Simulation summary

## monoclinic MgWO₄(010)/orthorhombic Ge₂ON₂(010) junction
r2SCAN+rVV10 with HSE06 band edges results
ΔE_v (MgWO₄ relative to Ge₂ON₂): -1.77 eV
ΔE_c (MgWO₄ relative to Ge₂ON₂): -1.42 eV

## Ba₂Ca₃InAl₅ in P-6m2
r2SCAN results
remark: metallic, and in good metals electrons carry most of the heat
bulk-to-shear modulus ratio: 1.59
longitudinal sound velocity v_L: 4.43 km/s
speed of sound (transverse waves): 2.59 km/s
average sound velocity: 2.87 km/s
Debye characteristic temperature: 281 K
minimum phonon thermal conductivity: 0.58 W/(m K)